Calculated properties

SrCa2Sb2 (P-3m1) by DFT (PBEsol) => cell volume 175.3 Å³, number of formula units Z 1
SeS₂ (C2, monoclinic) by PBE+D3(BJ) => unit cell volume 142.1 Å³, number of atoms in the cell 6
ordered Cd₀.₅Zn₀.₅Cl₂ (C2/m, monoclinic) by PET-MAD-S 1.6+D3(BJ) (machine-learned potential) => cell volume V (12 atoms) 274.3 Å³, volume per atom 22.86 Å³
La2NBi (P4/nmm) by DFT (PBEsol) => unit cell volume (Z = 2) 214.3 Å³, volume per atom 26.79 Å³
Ba₂MgPuO₆ (Fm3̄m, cubic) by r2SCAN meta-GGA => unit cell volume (40 atoms) 581.2 Å³
Ba₄SiGeO₈ (Pm, monoclinic) by MACE-MPA-0 (machine-learned potential) => volume of the unit cell 267.1 Å³, number of atoms in the cell 14
Sr₂Ag₂PSb (P6̄m2, hexagonal) by r2SCAN meta-GGA => volume of the conventional unit cell (6 atoms) 156.4 Å³
ScIn₃Se₆ (R3m, rhombohedral) by r²SCAN+rVV10 => unit-cell volume (hexagonal axes) 1595 Å³, number of formula units Z 6
Ba₄PdAs₂ (Cc, monoclinic) by r²SCAN+rVV10 => unit-cell volume 955.4 Å³, number of formula units Z 4
Au2AgCuIn2 (P-4m2) by DFT (PBEsol) => cell volume 122.9 Å³, number of formula units Z 1
Bi₂Te (P3̄m1, trigonal) by r²SCAN+D4 => unit-cell volume 318.6 Å³, number of atoms in the cell 9
Cd₂In₂O₅ (R3m, rhombohedral) by DFT (PBEsol) => unit cell volume (hexagonal axes, 27 atoms) 394.4 Å³
MnNiSi2 (P21) by r2SCAN meta-GGA => unit-cell volume 90.16 Å³, number of formula units Z 2, volume per atom 11.27 Å³
La3SmFe4O12 (Pm) by r²SCAN+U => unit cell volume 242.0 Å³, number of formula units Z 1
Hf₂CO (P3̄m1, trigonal) by r2SCAN meta-GGA => cell volume (4 atoms) 48.73 Å³, volume per atom 12.18 Å³
Pb6SiSe8 (F-43m) by HSE06 hybrid DFT => conventional cell volume (60 atoms) 2400 Å³